DFT results

Q: What does N12 give for Ir6Zn3ZrAl2 in Immm?
A: The cell volume V is 338.0 Å³, the number of formula units Z is 2 and the volume per atom is 14.08 Å³.

Task: estimate the GGA-PBEsol result for CaSrCd2 in R3m.
Answer: volume of the conventional unit cell (hexagonal axes) 398.1 Å³ and number of formula units Z 3

Task: estimate the GGA-PBEsol result for Cd4SnTe5 in Immm.
Answer: volume of the conventional unit cell 552.2 Å³ and number of formula units Z 2

Q: What does HSE give for Sc2InGaN4 in Pm?
A: The unit cell volume is 110.2 Å³ and the number of formula units Z is 1.

Q: What does r²SCAN give for SrGa4 in I4/mmm?
A: The cell volume V is 209.5 Å³, the number of formula units Z is 2 and the volume per atom is 20.95 Å³.

Q: What does r2SCAN+rVV10 give for HfZr3 in P6_3/mmc?
A: The cell volume V is 183.9 Å³ and the number of formula units Z is 2.

Task: estimate the r2SCAN+SOC result for Pt3AuZn4 in P4/mmm.
Answer: volume of the conventional unit cell (Z = 1) 116.0 Å³ and volume per atom 14.50 Å³

Task: estimate the GGA-PBEsol result for In3P2As in P3m1.
Answer: unit cell volume (6 atoms) 157.7 Å³ and volume per atom 26.28 Å³

Task: estimate the r²SCAN result for Mg2Sn3S5 in R-3m.
Answer: volume of the conventional unit cell (hexagonal axes, Z = 3) 655.7 Å³

Task: estimate the EAM (force field) result for Pt2Ag in Cmmm.
Answer: unit cell volume 181.4 Å³ and number of atoms in the cell 12

Q: What does GGA-PBE give for CdZnGeO4 in Pmma?
A: The cell volume V is 170.4 Å³, the number of formula units Z is 2 and the volume per atom is 12.17 Å³.

Q: What does PET-OMat-S (machine-learned potential) give for LaAl2Sn2 in Fmmm?
A: The cell volume (20 atoms) is 510.1 Å³.

Q: What does r²SCAN give for Ga5Ge3 in Cmcm?
A: The unit cell volume is 642.9 Å³, the number of formula units Z is 4 and the volume per atom is 20.09 Å³.

Task: estimate the r²SCAN result for Hg2ReO5 in P-1.
Answer: unit cell volume 307.8 Å³ and number of atoms in the cell 16

Q: What does MACE-MPA-0+D3(BJ) (machine-learned potential) give for Be3Zn2O5 in R3m?
A: The unit cell volume (hexagonal axes) is 264.9 Å³ and the number of atoms in the cell is 30.

Task: estimate the GGA-PBE result for Ba4BiAs in Cmcm.
Answer: unit cell volume (24 atoms) 1019 Å³

Task: estimate the GGA-PBE result for InGaAs2 in Pmc2_1.
Answer: cell volume V 212.8 Å³, number of atoms in the cell 8 and volume per atom 26.60 Å³

Q: What does r²SCAN give for Pb7BeSn24Te32 in R3m?
A: The volume of the conventional unit cell (hexagonal axes, Z = 3) is 6432 Å³.

Task: estimate the PET-OMAD-S (machine-learned potential) result for AlGaSb2 in P-4m2.
Answer: conventional cell volume 115.3 Å³ and number of atoms in the cell 4

Task: estimate the r2SCAN+rVV10 result for AgScSe2 in R-3m.
Answer: cell volume V (hexagonal axes, 12 atoms) 260.5 Å³

Task: estimate the r²SCAN result for K3Na9BiNb3O16 in R3m.
Answer: cell volume (hexagonal axes) 1332 Å³ and number of formula units Z 3

Task: estimate the r²SCAN result for Hf2AuC in P6_3/mmc.
Answer: volume of the unit cell (8 atoms) 131.0 Å³

Task: estimate the rVV10 result for TaNb4Mo in Cmmm.
Answer: unit cell volume (Z = 2) 219.1 Å³

Q: What does GGA-PBE give for NaCl-type cesium iodide?
A: The conventional cell volume (8 atoms) is 485.7 Å³.

Q: What does r2SCAN+rVV10 give for C6H4CdN2O4S3 in P2_12_12_1?
A: The unit-cell volume (80 atoms) is 965.6 Å³.

Q: What does LDA give for Ni2SiP3 in Pm?
A: The volume of the unit cell (Z = 1) is 79.50 Å³ and the volume per atom is 13.25 Å³.

Task: estimate the GGA-PBEsol result for La4SbP2Se in P2/m.
Answer: unit cell volume 228.1 Å³ and number of formula units Z 1

Q: What does PET-MAD-S 1.6 (machine-learned potential) give for LaYBiTe in R3m?
A: The cell volume V (hexagonal axes) is 395.3 Å³, the number of atoms in the cell is 12 and the volume per atom is 32.94 Å³.

Q: What does LDA give for Zr2CN in C2/m?
A: The cell volume is 193.8 Å³, the number of atoms in the cell is 16 and the volume per atom is 12.12 Å³.

Q: What does r²SCAN give for GeSnO4 in P6_3mc?
A: The cell volume V is 293.3 Å³ and the number of atoms in the cell is 12.

Task: estimate the r2SCAN+rVV10 result for BiOI (bismuth oxide iodide) in I4/mmm.
Answer: volume of the conventional unit cell 326.2 Å³ and number of atoms in the cell 12

Task: estimate the r²SCAN result for TaPd2Au6 in C2/m.
Answer: cell volume V (Z = 2) 304.1 Å³